First-principles data

Formula, Space group, System, Method, Remark, Result
tetragonal NiBiNO, "P4/nmm, no. 129", at a pressure of 12 GPa, DFT (PBEsol), -, "near-Fermi-level density of states (DOS, window half-width ≈ 0.2 eV) 0.274 states/eV per atom"
monoclinic CuPtSbO6, "C2/c, no. 15", -, r²SCAN+U, -, largest on-site spin moment (sphere-integrated) 0.73 μB; energy of the lowest competing magnetic order relative to the lowest altermagnetic order -28 meV per magnetic atom
monoclinic sodium samarium thulium selenide (Na3Sm2TmSe6), "C2/m, no. 12", -, r²SCAN+rVV10, -, energy offset between the first and second valence bands 0.00 eV
monoclinic indium gallium telluride (InGaTe3), "Cc, no. 9", -, HSE06 + spin-orbit coupling, -, "Seebeck coefficient along the maximum-conductivity direction at zero doping and T = 900 K -190 μV K⁻¹; S (undoped, second-best conducting axis, 600 K) -338 μV K⁻¹; S (undoped, second-best conducting axis, 900 K) -162 μV K⁻¹; undoped Seebeck coefficient along the third-best conducting direction at 900 K -41 μV K⁻¹"
monoclinic strontium manganese oxide (Sr2Mn3O8), "C2/m, no. 12", -, r²SCAN+U, -, bulk modulus B0 134 GPa
cubic calcium fluoride, "Fm-3m, no. 225", V_F–Na_Ca, r2SCAN meta-GGA, -, (+/0) donor level above the valence band -0.10 eV; (0/−) acceptor level above the valence band 7.13 eV; (−/2−) double acceptor level above the valence band 8.19 eV
orthorhombic intermetallic Ca2Ir2Al, "Immm, no. 71", -, r2SCAN meta-GGA, -, Ir 5d PDOS per atom integrated over occupied states 8.5; centre of gravity of the occupied Ir 5d states with respect to the Fermi energy -2.36 eV; Al 3p PDOS per atom integrated over occupied states 2.3; centre of gravity of the occupied Al 3p states with respect to the Fermi energy -3.11 eV
tetragonal magnesium titanium oxide (MgTi2O4), "I4_1/a, no. 88", -, r²SCAN+U, -, ⟨V_Bader⟩(Mg) 5.3 Å3; ⟨V_Bader⟩(Ti) 8.1 Å3; ⟨V_Bader⟩(O) 14.3 Å3
orthorhombic intermetallic HfCoAl4, "Pmma, no. 51", -, r2SCAN meta-GGA, -, V/N 16 Å^3/atom
monoclinic sodium germanide, "C2/c, no. 15", -, r2SCAN meta-GGA, -, ⟨V_Bader⟩(Na) 10.9 Å3; ⟨V_Bader⟩(Ge) 38.4 Å3
film of Zn3W on a-ZrO2, -, -, r2SCAN meta-GGA, a learned potential made the glass; this method failed a lab check: effective work function on HfO₂, effective work function (EWF) 3.890 eV
GdAl0.625Ga0.375O3, Pnma, random alloy, r2SCAN meta-GGA, -, V/N 11 Å^3/atom
monoclinic In3Ga2P4Sb, "Cm, no. 8", +1.5% shear deformation between [100] and [010], r2SCAN meta-GGA, without LO-TO splitting, maximum zone-center phonon frequency (no LO-TO splitting) 356 cm^-1
monoclinic calcium silver scandium sulfide (CaAgScS3), "P2_1/m, no. 11", "Ho_Ca defect, growth conditions giving the lowest defect formation energy", r²SCAN with HSE06 band edges, -, defect formation energy at mid-gap 0.44 eV
zircon-type thulium phosphate, -, "(110) surface, terminated by 2 O over TmP, from the bulk band edges", HSE06 hybrid DFT, 4f levels left out, surface ionization energy 9.2 eV
monoclinic Sr2Ni(BO3)2, "C2/m, no. 12", calculated at 600 K, r²SCAN+U, -, a-axis lattice thermal conductivity of a single 100 nm grain 2.0 W m-1 K-1; intragrain lattice thermal conductivity along b for a grain size of 100 nm 2.1 W m-1 K-1; lattice thermal conductivity along the c axis within a single 100 nm grain 1.7 W m-1 K-1
tetragonal thorium gold silicide (ThAu2Si2), "I4/mmm, no. 139", -, r2SCAN meta-GGA, -, elastic modulus c11 197 GPa; elastic modulus c12 75.8 GPa; elastic modulus c13 124 GPa; elastic modulus c33 211 GPa; elastic modulus c44 72.5 GPa; elastic modulus c66 35.0 GPa
ferroelectric cesium dihydrogen arsenate, -, -, r2SCAN meta-GGA, -, electron mass parallel to the b-axis 0.49 m_0; effective mass of electrons along the crystallographic a axis 0.49 m_0; electron effective mass along [001] 0.58 m_0
trigonal yttrium technetium oxide (YTc2O8), "P-3m1, no. 164", -, r²SCAN+rVV10, -, V/N 15 Å^3/atom
orthorhombic CuGaTeS, "I2_12_12_1, no. 24", -, r2SCAN meta-GGA, -, effective mass of holes in the a direction 0.52 m_0; hole effective mass along the b axis 0.69 m_0; c-axis hole effective mass 0.79 m_0
tetragonal BaScGeF, "P4/nmm, no. 129", +1% biaxial strain parallel to (110), DFT (PBEsol), -, frequency of the lowest Γ-point optical mode (negative values denote imaginary frequencies) 50.11 cm^-1
LaPd5P2, Immm, -, r2SCAN meta-GGA, -, interband ε2 at 3 eV 10; interband ε2 at 5 eV 6.4
orthorhombic intermetallic CaLa2CoBi, "Imma, no. 74", +1% biaxial strain parallel to (001), SevenNet-l3i5 (machine-learned potential), -, V/N 32 Å^3/atom
rhombohedral magnesium cadmium mercury sulfide (MgCdHg2S4), "R3m, no. 160", -, r2SCAN meta-GGA, -, bulk modulus B0 59 GPa